{"compound": "Hg3BeSe2Te2", "space_group": "Cmm2", "method": "BEEF-vdW", "cell volume [Å³]": 491.2, "number of formula units Z": 2}
{"compound": "CaAlSbS", "space_group": "R3m", "method": "DFT (PBEsol)", "conventional cell volume (hexagonal axes, Z = 3) [Å³]": 358.6, "volume per atom [Å³]": 29.89}
{"compound": "Cr2GaK4F12", "space_group": "I41md", "method": "r2SCAN meta-GGA", "unit cell volume [Å³]": 1089, "number of formula units Z": 4}
{"compound": "UBa2K3Te6", "space_group": "C2/m", "method": "r2SCAN+rVV10", "volume of the conventional unit cell [Å³]": 965.3, "number of atoms in the cell": 24}
{"compound": "Cd8Ag4La", "space_group": "I4/mcm", "method": "DFT (PBEsol)", "unit cell volume [Å³]": 1111, "number of atoms in the cell": 52}
{"compound": "epsilon-Ti2N", "space_group": "P42/mnm", "method": "PET-OMat-S (machine-learned potential)", "unit cell volume (6 atoms) [Å³]": 74.65}
{"compound": "NiPt", "space_group": "R-3m", "method": "EAM (force field)", "unit cell volume (hexagonal axes) [Å³]": 75.94, "number of atoms in the cell": 6}
{"compound": "LiCu3", "space_group": "Pm-3m", "method": "PET-MAD-S 1.6 (machine-learned potential)", "cell volume V (Z = 1) [Å³]": 46.17}
{"compound": "cubic perovskite AlLaO3", "method": "DFT (PBEsol)", "volume of the unit cell [Å³]": 53.65, "number of formula units Z": 1}
{"compound": "AsOF", "space_group": "P-1", "method": "PBEsol+D3", "unit cell volume [Å³]": 84.11, "number of formula units Z": 2}
{"compound": "Pd7Li", "space_group": "Fm-3m", "method": "DFT (PBEsol)", "unit cell volume (32 atoms) [Å³]": 454.9}
{"compound": "AgTaSb2S6", "space_group": "P21", "method": "r2SCAN+rVV10", "volume of the conventional unit cell [Å³]": 912.8, "number of formula units Z": 4}